Computed values

[DFT-PBE] TaNb2B2 (P4/mbm): mean atomic volume = 12.8 Å³/atom